r2SCAN gives VMnNi2Sb2 in I-42d a conventional cell volume of 406.6 Å³, a number of formula units Z of 4 and a volume per atom of 16.94 Å³. vdW-DF-cx predicts that Mo6CuAl in Pm-3 has a cell volume (Z = 1) of 118.6 Å³. PBEsol predicts that NbB in I41/amd has a volume of the unit cell (16 atoms) of 179.6 Å³. r2SCAN gives NaY2S3 in P-3m1 a volume of the unit cell of 132.2 Å³, a number of atoms in the cell of 6 and a volume per atom of 22.03 Å³. r2SCAN+rVV10 predicts that Ba2IrN in P4/mmm has a cell volume V (4 atoms) of 121.8 Å³. r2SCAN+U+rVV10 gives Na2Mn3Br8 in R-3m a unit-cell volume (hexagonal axes) of 1088 Å³, a number of formula units Z of 3 and a volume per atom of 27.91 Å³. PET-OMat-S (machine-learned potential) predicts that Fe5Ge in P-3m1 has a unit cell volume of 70.16 Å³ and a number of atoms in the cell of 6. AM05 gives full-Heusler TiCo2Ga a unit cell volume (16 atoms) of 189.5 Å³.